First-principles data

Cu2HgSiTe4 (Aem2) by r²SCAN => unit cell volume (Z = 4) 899.1 Å³
triclinic AlSn₂Bi intermetallic (P1̄, #2) by r²SCAN+rVV10 => unit-cell volume 1254 Å³, number of formula units Z 12
cubic CoPt₃ intermetallic (Pm3̄m, #221) by PBEsol => cell volume (Z = 1) 56.18 Å³, volume per atom 14.04 Å³
monoclinic zinc gallium tin nitride (ZnGa₂SnN₄) (Pm, #6) by HSE06 => cell volume (8 atoms) 99.32 Å³, volume per atom 12.41 Å³
BaLa2PdO5 (P4/mbm) by r²SCAN+rVV10 => unit cell volume 278.1 Å³, number of formula units Z 2, volume per atom 15.45 Å³
monoclinic yttrium silver chloride (YAg₃Cl₆) (C2/m, #12) by r²SCAN => unit cell volume (Z = 2) 507.8 Å³
fcc Ag by PBE => unit cell volume 71.44 Å³, number of atoms in the cell 4, volume per atom 17.86 Å³
B8 BeSe by LDA => cell volume V 56.58 Å³, number of formula units Z 2
BeZrN2 (Pnma) by r²SCAN => cell volume 149.8 Å³, number of atoms in the cell 16
AcAg2BSe3S (P1) by PBEsol => cell volume (Z = 1) 171.0 Å³
orthorhombic SnTi₃ by PBE => unit cell volume (16 atoms) 288.3 Å³
hexagonal cesium hafnium iodide (CsHfI₃) (P6₃/mmc, #194) by r²SCAN => unit cell volume (10 atoms) 400.7 Å³
tetragonal WIr₂Cu intermetallic (I4/mmm, #139) by BLYP => cell volume V 120.1 Å³, number of atoms in the cell 8
monoclinic VTlOF₄ (P2₁/c, #14) by PBE+U => conventional cell volume (Z = 4) 496.4 Å³
monoclinic rhodium platinum boride (RhPtB₂) (C2/m, #12) by r²SCAN => unit-cell volume (16 atoms) 169.9 Å³
orthorhombic IrNi₆Cu₅ intermetallic (Immm, #71) by PBEsol => volume of the unit cell 265.7 Å³, number of formula units Z 2
tetragonal BaMg₂Cd₃ intermetallic (P4/mmm, #123) by PET-OMat-S (machine-learned potential) => unit-cell volume (Z = 1) 159.5 Å³
tetragonal Co₃NiCu₂ intermetallic (P4mm, #99) by PBEsol => unit-cell volume 64.20 Å³, number of atoms in the cell 6, volume per atom 10.70 Å³
rhombohedral Hf₂Pb₃C₃Sn₂ (R3m, #160) by PBE => unit-cell volume (hexagonal axes) 669.1 Å³, number of formula units Z 3
GaInO3 (R3m) by SCAN => volume of the unit cell (hexagonal axes) 181.2 Å³, number of atoms in the cell 15
rhombohedral nickel cobalt silicide (NiCoSi₄) (R3̄m, #166) by PBEsol => unit-cell volume (hexagonal axes, 36 atoms) 455.9 Å³
hexagonal NbIr₂ intermetallic (P6/mmm, #191) by LDA => unit cell volume 45.11 Å³, number of atoms in the cell 3
TaCo3 (I4/mmm) by BEEF-vdW => volume of the unit cell 99.04 Å³, number of atoms in the cell 8
tetragonal sodium aluminum selenide (NaAlSe₂) (I4̄2d, #122) by r²SCAN+rVV10 => cell volume V (Z = 4) 409.6 Å³